At the r2SCAN+rVV10 level, melt-quenched amorphous 33.3In2O3·66.7ZnO (remark: a learned potential made the glass) shows a vibrational entropy at 300 K of 2.78 k_B per atom and a ZPE of 58.3 meV/atom. At the r²SCAN level, hexagonal zirconium nitride (ZrN) [P63/mmc] shows an entropy at 298.15 K of 35.40 J/(mol K). When ZrN (Fm-3m) is measured, the standard entropy is 38.874 J/(mol K) (298 K).